crystal & space group & functional & remark & result \\
\hline
ordered Ga$_{0.8}$Al$_{0.2}$P$_{0.8}$As$_{0.2}$ & I-4m2 & r²SCAN+SOC & - & unit cell volume (20 atoms) 415.8 Å³; volume per atom 20.79 Å³ \\
perovskite MoCaO$_3$ & - & r²SCAN+U+rVV10 & - & unit cell volume (20 atoms) 237.8 Å³ \\
InGaAs$_2$ & P-4m2 & GFN1-xTB (tight binding) & - & unit-cell volume 201.5 Å³; number of formula units Z 2; volume per atom 25.18 Å³ \\
AlPd & R-3m & LDA & - & unit-cell volume (hexagonal axes, 6 atoms) 82.50 Å³ \\
FeLiF$_4$ & I-4 & HISS & - & unit cell volume (Z = 2) 301.1 Å³ \\
ScOI & C2/m & rVV10 & - & unit cell volume 544.5 Å³; number of atoms in the cell 24 \\
Ni$_4$CdSc & F-43m & MACE-MPA-0 (machine-learned potential) & - & conventional cell volume (Z = 4) 327.2 Å³ \\
Au$_3$Sc & Pmmn & TM & - & volume of the conventional unit cell (Z = 2) 140.7 Å³ \\
GaPt$_2$Zn$_4$Si & P-6m2 & r2SCAN & - & cell volume V (8 atoms) 122.5 Å³ \\
Heusler TiCo2Sn & Fm-3m & r2SCAN & - & unit cell volume (16 atoms) 222.2 Å³ \\
Ca2NiSi3 & Fmmm & PBEsol & - & unit cell volume (Z = 8) 929.3 Å³ \\
Ag$_4$MgCa & F-43m & rSCAN & - & volume of the conventional unit cell 492.8 Å³; number of atoms in the cell 24; volume per atom 20.53 Å³ \\
Cu$_4$Ag$_3$Rh & I4/mmm & PBEsol & - & volume of the unit cell (Z = 2) 217.7 Å³ \\
VTiSi & F-43m & PBE & - & volume of the conventional unit cell (Z = 4) 216.5 Å³; volume per atom 18.04 Å³ \\
NiRh8 & I4/mmm & r2SCAN & - & unit cell volume 241.6 Å³; number of atoms in the cell 18 \\
wurtzite GaN & P63mc & MACE-MPA-0 (machine-learned potential) & - & unit cell volume (4 atoms) 46.70 Å³ \\
ScMnBi$_2$O$_6$ & C2/c & HSE06 & - & conventional cell volume 523.2 Å³; number of formula units Z 4 \\
Tl$_4$RbF$_5$ & C2 & PBE0 & - & unit cell volume (Z = 2) 653.6 Å³ \\
RbF & F-43m & MACE-MPA-0 (machine-learned potential) & - & cell volume (Z = 4) 247.3 Å³ \\
Zn$_2$Sr$_2$O$_2$SeTe & P3m1 & r2SCAN & - & volume of the conventional unit cell (8 atoms) 176.3 Å³ \\
ZnCoZr$_2$ & P4/mmm & PBEsol & not the ground state; doubtful & volume of the conventional unit cell (4 atoms) 66.54 Å³ \\
Sn5SSeTe3 & Cm, monoclinic & r2SCAN & - & cell volume 606.1 Å³; number of formula units Z 2 \\
Au2CuZn4 & R-3m & PBEsol & - & volume of the unit cell (hexagonal axes) 326.0 Å³; number of atoms in the cell 21 \\
SnHfC$_2$ & Cm & PBE & - & volume of the unit cell 389.5 Å³; number of atoms in the cell 24 \\